Simulation summary

| formula | space group | system | functional | remark | result |
|---|---|---|---|---|---|
| ML GeSe supported on As(0001) | - | - | r2SCAN+rVV10 with HSE06 band edges | this method failed a lab check: a barrier's change between two contacts, against spectra | electron barrier 1.18 eV; hole barrier 0.688 eV |
| half-Heusler NiZnSb | - | isolated Sc solute atom | r2SCAN | it replaces Zn; with a chemical potential of -0.22 eV for the replaced atom | heat of solution from its element -1.89 eV |
| MgGa₅ intermetallic | P6̄2m | - | r2SCAN | - | lowest optical phonon at the zone centre (negative if imaginary) 45.73 cm⁻¹ |
| NbNiIrGa intermetallic | I4̄m2 | - | r2SCAN | - | formation energy -0.49 eV per atom |
| Y₆TiBi₂ intermetallic | P6̄2m | - | r2SCAN+rVV10 | metallic, and in good metals electrons carry most of the heat | bulk over shear modulus 1.69; longitudinal sound speed 3.98 km/s; transverse sound speed 2.29 km/s; mean sound speed 2.54 km/s; Debye temperature 245 K; minimum lattice thermal conductivity 0.50 W/(m K) |
| scandium silver sulfide (Sc₃AgS) | Pnma | - | r2SCAN | - | permittivity at 633 nm (ε1) -2.7; permittivity at 633 nm (ε2) 10 |
| SrPbBi₂TiNb₂O₁₂ | I4mm | - | r2SCAN shifted to the HSE06 gap | - | calculated onset above band gap 1.46 eV; onset of direct absorption at 10 per μm 4.35 eV; direct absorption at 589 nm 0.00 per μm; efficiency of an ideal solar cell 0.5 μm thick by direct absorption 0.3 % |
| Na2RuO3 | C2/m | - | r2SCAN | - | electron density of states mass 20 m_e; effective density of conduction states at 300 K 2.2e+21 per cm³; distance to the next conduction band of its spin 0.00 eV; hole mass 8.8 m_e; hole density of states mass 12 m_e; effective density of valence states at 300 K 9.8e+20 per cm³ |
| gallium aluminum telluride (GaAlTe₃) | Cc | Te on the Al site (Te_{Al}) | r2SCAN+rVV10 with HSE06 band edges | further charges may be stable | zero phonon line (electron capture at charge 0) 0.76 eV; relaxation energy (electron capture at charge 0) 0.26 eV; mean phonon energy (electron capture at charge 0) 19 meV; lower bound on the Huang Rhys factor (electron capture at charge 0) 13.9; classical barrier to nonradiative capture (electron capture at charge 0) 0.24 eV; emission peak if radiative (electron capture at charge 0) 0.50 eV |
| calcium hafnium zirconium nitride (Ca₃HfZr₂N₆) | C2/m | Zr vacancy defect (Vac_{Zr}) | r2SCAN with HSE06 band edges | further charges may be stable | unpaired electrons (charge +2) 0.00; unpaired electrons (charge -3) 1; unpaired electrons (charge -4) 0.00 |
| lithium strontium cobalt nitride (LiSr₂Co₂N₃) | C2/c | - | HSE06 | - | calculated least direct gap 2.01 eV |
| HfTeS4 | P2/m | - | r2SCAN+rVV10 | - | electron mass within layers 0.27 m_e; electron density of states mass 0.72 m_e; effective density of conduction states at 300 K 1.5e+19 per cm³; distance to the next conduction band 0.24 eV; hole mass 0.32 m_e; hole mass within layers 0.23 m_e |
| SrIrIn₃Ga intermetallic | Pmma | - | r2SCAN | - | calculated band gap with spin-orbit coupling 0.00 eV |
| potassium europium molybdenum oxide (KEuMo₂O₈) | P1̄ | - | r2SCAN | - | electrons per atom (filled shells, Mo 4d) 3.4; band centre from the valence band top (filled shells, Mo 4d) -3.73 eV; electrons per atom (filled shells, O 2p) 4.7; band centre from the valence band top (filled shells, O 2p) -2.04 eV |
| half-Heusler TiPdSn | - | at T = 600 K | r2SCAN | - | frequency below which heat is carried in 100 nm grains (50%) 71 cm-1; frequency below which heat is carried in 100 nm grains (90%) 132 cm-1 |
| yttrium indium tantalum oxide (YInTa₂O₈) | P2 | - | r2SCAN | - | onset of strong absorption (10 per μm) 4.841 eV; reflectance at 589 nm 13.62 %; refractive index at 589 nm 2.170; extinction coefficient at 589 nm 0.000; refractive index at 193 nm 2.473; extinction coefficient at 193 nm 1.452 |